DFT results

Within r²SCAN+U, Ra2FeTaO6 (Fm-3m) is found to have an energy above hull (E_hull) of 0.0 meV/atom, a theoretical density of 9.36 g/cm^3 and a formation energy with SOC of -2.886 eV per atom.
Ba₂Cu₂FeF₁₂ (P-1, No. 2) was studied in r2SCAN meta-GGA, where its energy above hull (E_hull) equals 0.0 meV/atom, its cohesive energy equals 4.47 eV per atom and its theoretical density equals 5.04 g/cm^3.
HfHSBr (R3m, No. 160) was studied in r²SCAN+rVV10, where its energy above hull (E_hull) equals 0.0 meV/atom, its cohesive energy equals 4.76 eV per atom, its theoretical density equals 6.84 g/cm^3 and its formation energy with SOC equals -1.359 eV per atom.
Within r²SCAN+U+rVV10, Li₃MnBr₆ (P2₁/c, No. 14) is found to have an energy above hull (E_hull) of 77 meV/atom and a theoretical density of 3.86 g/cm^3.
Within r²SCAN+rVV10, C₉H₁₂Cl₂NO₄P (P-1, No. 2) is found to have an energy above hull (E_hull) of 189 meV/atom, a cohesive energy of 4.63 eV per atom and a theoretical density of 1.67 g/cm^3.
Within r2SCAN meta-GGA, Ag10Si3S11 (P-1) is found to have an energy above hull (E_hull) of 0.0 meV/atom, a cohesive energy of 3.53 eV per atom and a theoretical density of 5.12 g/cm^3. When Ag10Si3S11 (triclinic) is measured, the density is 5.16 g/cm³ (experimental).
Within r2SCAN meta-GGA, La₂ZnHfO₆ (R-3, No. 148) is found to have an energy above hull (E_hull) of 50 meV/atom, a cohesive energy of 6.59 eV per atom, a theoretical density of 7.77 g/cm^3 and a formation energy with SOC of -3.314 eV per atom.
Rb₂Be₂Si₂O₇ (Pnn2, No. 34) was studied in r2SCAN meta-GGA, where its energy above hull (E_hull) equals 2 meV/atom, its cohesive energy equals 5.76 eV per atom and its theoretical density equals 3.11 g/cm^3. In experiments on Rb2Be2Si2O7 (Pnn2), the density is 3.2 g/cm³ (single crystal).
Na6SnO5 (I4mm) was studied in r2SCAN meta-GGA, where its energy above hull (E_hull) equals 10 meV/atom, its cohesive energy equals 3.62 eV per atom, its theoretical density equals 3.57 g/cm^3 and its formation energy with SOC equals -1.629 eV per atom.
K3TlBi2Se6 (C2/m) was studied in r²SCAN+rVV10, where its energy above hull (E_hull) equals 35 meV/atom, its cohesive energy equals 3.06 eV per atom, its theoretical density equals 5.69 g/cm^3 and its formation energy with SOC equals -0.797 eV per atom.
Within r²SCAN+rVV10, K₃NpPu₃S₈ (R-3m, No. 166) is found to have an energy above hull (E_hull) of 8 meV/atom, a cohesive energy of 4.84 eV per atom, a theoretical density of 5.25 g/cm^3 and a formation energy with SOC of -1.919 eV per atom.
Ca₅MnS₆ (C2/m, No. 12) was studied in r2SCAN meta-GGA, where its energy above hull (E_hull) equals 38 meV/atom, its cohesive energy equals 4.81 eV per atom and its theoretical density equals 2.80 g/cm^3.